With r2SCAN+SOC, we obtain for La substituting for Y in ThSi2-type YSi2 [I41/amd] (1 in 10) (remark: doubtful: it includes the strain energy of another functional's geometry) a substitutional energy of -0.26 eV.
Calculations on a substitutional Ni impurity at the Al site (NiAl) (site 2 of 7) in Al₁₁Hf₅ [P4mm] (site fraction 1/22) with DFT-HSE06 (remark: doubtful: it includes the strain energy of another functional's geometry) yield a substitutional energy of -0.15 eV.
Calculations on a substitutional Nb impurity at the vanadium site (Nb_{V}) in CrV₃Zr₂ [R-3m] (site fraction 1/12) with PET-OMAD-S (machine-learned potential) yield a substitutional energy of 0.15 eV.
With DFT (LDA), we obtain for Al substituting for In (site 1 of 2) in InGaAs2 [Pmm2] (1 in 6) (remark: doubtful: it includes the strain energy of another functional's geometry) a substitutional energy of -0.62 eV.
With PET-OMat-S (machine-learned potential), we obtain for Cd substituting for Pd (5-fold site) in Ba2PtPd3Ga4 [C222] (1 in 9) a substitutional energy of 1.01 eV.
With SevenNet-0 (machine-learned potential), we obtain for a substitutional Ge impurity at the Si site (GeSi) (4-fold site) in InPt₄La₂Si₃ [C222] (site fraction 1/9) a substitutional energy of 0.02 eV.
With DFT-r2SCAN, we obtain for a substitutional vanadium impurity at the Ti site in Cr3Si-type PtTi₃ (site fraction 1/24) a substitutional energy of 0.16 eV.
Calculations on Au substituting for Pt (8-fold site) in Y2HfPt3Si4 [P-4m2] (1 in 9) with DFT-HSE06 yield a substitutional energy of 1.34 eV.
With PET-OMat-S (machine-learned potential), we obtain for In substituting for Sn in Pb5Sn2Se7 [P-1] (1 in 4) a substitutional energy of 0.11 eV.
With DFT-PBEsol, we obtain for a substitutional Ru impurity at the vanadium site (Ru_{V}) in A15 PtV₃ [Pm-3n] (site fraction 1/24) a substitutional energy of 0.20 eV.
With PET-MAD-S 1.6 (machine-learned potential), we obtain for a substitutional Sn impurity at the Si site (SnSi) in Zn₃CuSc₃Si₂ [P31m] (site fraction 1/6) a substitutional energy of 0.76 eV.
With SevenNet-l3i5 (machine-learned potential), we obtain for a substitutional Ag impurity at the Pd site (AgPd) (site 3 of 4) in keithconnite (Pd₂₀Te₇) (site fraction 1/20) a substitutional energy of 0.23 eV.
Calculations on N substituting for B in AlB2-type VB2 [P6/mmm] (1 in 16) with N12 yield a substitutional energy of 3.94 eV.
Calculations on a substitutional S impurity at the N site (SN) (site 3 of 6) in ordered Zr₀.₅Ti₀.₅N [P4mm] (site fraction 1/24) with rev-vdW-DF2 (remark: doubtful: it includes the strain energy of another functional's geometry) yield a substitutional energy of 3.31 eV.
With MACE-MPA-0 (machine-learned potential), we obtain for a substitutional Mn impurity at the Ru site (MnRu) in Pd₇Ru [Fm-3m] (site fraction 1/4) a substitutional energy of -1.67 eV.
With DFT-HSE06, we obtain for P substituting for C (next to 6 Zr) in Hf3Zr3C2N4 [P3m1] (1 in 6) a substitutional energy of 1.16 eV.
Calculations on a substitutional Bi impurity at the Te site (BiTe) (next to 1 Au and 2 Sb) in AuBaSbTe₃ [P2₁/m] (site fraction 1/12) with DFT-HSE06 yield a substitutional energy of 1.26 eV.
Calculations on a substitutional Bi impurity at the Si site (BiSi) (site 6 of 7) in Si₇C₃Ge₄ [P1] (site fraction 1/14) with DFT-HSE06 yield a substitutional energy of 1.98 eV.
With optPBE-vdW, we obtain for a substitutional Ga impurity at the Au site (GaAu) in BiAu₄Ba [F-43m] (site fraction 1/16) (remark: doubtful: it includes the strain energy of another functional's geometry) a substitutional energy of -0.06 eV.
Calculations on Pb substituting for Bi (site 2 of 2) in BaBiO3 [P-1] (1 in 6) with DFT-r2SCAN yield a substitutional energy of 0.50 eV.
With DFT-HSE06, we obtain for a substitutional S impurity at the O site (SO) (next to 4 La) in Ir₂La₂O₇ [Fd-3m] (site fraction 1/28) (remark: doubtful: the cell isn't fully relaxed) a substitutional energy of 6.51 eV.
With DFT-PBEsol, we obtain for a substitutional Cd impurity at the Nb site (CdNb) in WC-type niobium nitride [P-6m2] (site fraction 1/18) a substitutional energy of 5.11 eV.
Calculations on Mg substituting for Bi in Bi2Si3O9 [P63/m] (1 in 4) with DFT-r2SCAN (remark: doubtful: a missing or small moment may come from starting with too little spin, or none) yield a substitutional energy of -0.27 eV.
Calculations on a substitutional Ge impurity at the In site (GeIn) in InRh₃ [I4/mmm] (site fraction 1/8) with DFT-PBEsol yield a substitutional energy of -0.37 eV.
With MACE-MPA-0 (machine-learned potential), we obtain for Pb substituting for Ga in In3GaN4 [P-4m2] (1 in 8) a substitutional energy of 2.45 eV.
With DFT-PBEsol, we obtain for a substitutional Br impurity at the I site (BrI) in AcSrO₂I [I4mm] (site fraction 1/5) a substitutional energy of -0.28 eV.
With MACE-MPA-0 (machine-learned potential), we obtain for a substitutional Gd impurity at the Y site (GdY) (next to 1 Bi, 2 P and 3 Te) in BiY₆P₂Te₃ [P-1] (site fraction 1/18) a substitutional energy of -0.07 eV.
With DFT-PBEsol, we obtain for Nb substituting for Cr in TaCr2 [Fd-3m] (1 in 16) a substitutional energy of 0.72 eV.
With r2SCAN+SOC, we obtain for a substitutional S impurity at the Se site (SSe) (site 1 of 4) in Ga₂Zn₃Se₆ [R3] (site fraction 1/18) (remark: doubtful: it includes the strain energy of another functional's geometry) a substitutional energy of -0.27 eV.
With r2SCAN+rVV10, we obtain for a substitutional Cu impurity at the Pd site (CuPd) in NiPd₂Pt₂Co₃ [P-4m2] (site fraction 1/8) a substitutional energy of 0.26 eV.
With vdW-DF3-opt2, we obtain for Cd substituting for In (14-fold site) in Y5AgIn4 [P4/mmm] (1 in 16) (remark: doubtful: it includes the strain energy of another functional's geometry) a substitutional energy of 0.31 eV.
With DFT-PBEsol, we obtain for Si substituting for As in Al4N2PAs [P3m1] (1 in 4) a substitutional energy of 1.08 eV.